DFT results

With r2SCAN+U, we obtain for CoF₅La (C2/c) a mean Co spin moment together with the spin it induces in its surroundings of 3 μ_B.